First-principles data

Calculations on SnGe5P6 (No. 8) (at 3 gigapascals) with rVV10 yield a softest optical mode frequency at q = 0 (negative if unstable) of 60.61 1/cm. Calculations on Cu3In4 (No. 65) with PBEsol yield a softest optical mode frequency at q = 0 (negative if unstable) of 25.20 1/cm. Calculations on TiCd2 (No. 191) with PBEsol yield a softest optical mode frequency at q = 0 (negative if unstable) of 42.93 1/cm. With PBEsol, we obtain for Ga2PSb (No. 160) ((0001) in-plane biaxial strain of +1.2%) a softest optical mode frequency at q = 0 (negative if unstable) of 38.34 1/cm. Calculations on LuVN2 (P63/mmc) (on the lattice of LuNbN2) with r²SCAN yield a softest optical mode frequency at q = 0 (negative if unstable) of 63.15 1/cm. With HSE06+D3(BJ), we obtain for HfZrTiS6 (No. 149) (at the lattice parameters of HfZrTiSe6) a softest optical mode frequency at q = 0 (negative if unstable) of 56.90 1/cm. With PBEsol, we obtain for Li2PtH6 (No. 225) ((001) in-plane biaxial strain of +2.4%) a softest optical mode frequency at q = 0 (negative if unstable) of 158.4 1/cm, a direction-averaged optical dielectric constant of 4.330, a n∞ (orientational average) of 2.081 and a birefringence Δn (ne − no) of 0.001. With SOGGA, we obtain for ScRu3C (No. 221) a softest optical mode frequency at q = 0 (negative if unstable) of 132.4 1/cm. Calculations on γ-Mg2GeO4 (under uniaxial strain of +2.4% in the [001] direction) with PBEsol yield a softest optical mode frequency at q = 0 (negative if unstable) of 194.7 1/cm, a lattice thermal conductivity (κxx + κyy + κzz)/3 at room temperature of 26.91 W/(m K), a phonon thermal conductivity κph in the plane normal to c at room temperature of 27.74 W/(m K), a κL along the c axis at room temperature of 25.24 W/(m K) and a directionally averaged lattice thermal conductivity at room temperature without isotope scattering of 27.87 W/(m K). Calculations on TaPd6Sb (P4/mmm) with r²SCAN yield a softest optical mode frequency at q = 0 (negative if unstable) of 71.96 1/cm. With LDA, we obtain for Mg2Zn2SeTe3 (No. 115) a softest optical mode frequency at q = 0 (negative if unstable) of 37.34 1/cm. With PET-MAD-S 1.6 (machine-learned potential), we obtain for ScIn3GaN5 (R3m) a softest optical mode frequency at q = 0 (negative if unstable) of 54.46 1/cm. Calculations on Hg5Se2Te3 (No. 160) with PBEsol yield a softest optical mode frequency at q = 0 (negative if unstable) of 16.08 1/cm. Calculations on KRbIn2As2O (No. 8) (shear strain of +1.5% between the [010] and [100] directions) with PET-MAD-S 1.6 (machine-learned potential) yield a softest optical mode frequency at q = 0 (negative if unstable) of 68.21 1/cm. With r²SCAN, we obtain for Mg2La2CuAgP4 (Cm) a softest optical mode frequency at q = 0 (negative if unstable) of 72.95 1/cm. With rVV10, we obtain for Ta2WPtSe8 (No. 156) a softest optical mode frequency at q = 0 (negative if unstable) of 10.96 1/cm.